Simulation summary

| Crystal | Symmetry | Theory | Hole mass (harmonic mean over directions) [m_e] |
|---|---|---|---|
| rhombohedral PbMgSSe | R3m | GLLB-SC | 0.346 |